Simulation summary

CaHPO3·H2O (P2_1/c) by r2SCAN+rVV10 -> layer thickness between outermost nuclei 5.74 Å, layer spacing in the crystal 7.07 Å, shortest contact between layers 1.75 Å
As2O3 (P2_1/c) by r2SCAN+rVV10 -> layer thickness between outermost nuclei 2.11 Å, layer spacing in the crystal 4.37 Å, shortest contact between layers 2.83 Å
ScInCl6 (C2) by r2SCAN+rVV10 -> layer thickness between outermost nuclei 2.87 Å, layer spacing in the crystal 5.91 Å, shortest contact between layers 3.66 Å
CuSbSe2 (Pnma) by r2SCAN+rVV10 -> layer thickness between outermost nuclei 5.44 Å, layer spacing in the crystal 7.46 Å, shortest contact between layers 3.21 Å
TiMn2Se6 (C2/m) by r2SCAN+rVV10 -> layer thickness between outermost nuclei 3.03 Å, layer spacing in the crystal 6.13 Å, shortest contact between layers 3.72 Å
ScSe2H (Pmn2_1) by r2SCAN+rVV10 -> layer thickness between outermost nuclei 6.51 Å, layer spacing in the crystal 8.13 Å, shortest contact between layers 3.03 Å
Ni2Ba (P2_1/m) by r2SCAN+rVV10 -> layer thickness between outermost nuclei 4.73 Å, layer spacing in the crystal 8.90 Å, shortest contact between layers 5.05 Å
RhBa6P2 (C2/m) by r2SCAN+rVV10 -> layer thickness between outermost nuclei 3.53 Å, layer spacing in the crystal 7.69 Å, shortest contact between layers 5.07 Å
AsP (P2/m) by r2SCAN+rVV10 -> layer thickness between outermost nuclei 2.35 Å, layer spacing in the crystal 5.58 Å, shortest contact between layers 3.25 Å